Simulation summary

Crystal	Space group	Method	Frequency of the highest polar LO mode [cm^-1]
Ca2MgWN4	Pmn2_1, orthorhombic	DFT-r2SCAN	926
TaTeO5	P1, triclinic	DFT-r2SCAN	948
TbMoO4F	P2_1/c, monoclinic	DFT-r2SCAN	995
Cs2UBr6 (cesium hexabromouranate(IV))	Fm-3m, cubic	r2SCAN+U and HSE06	205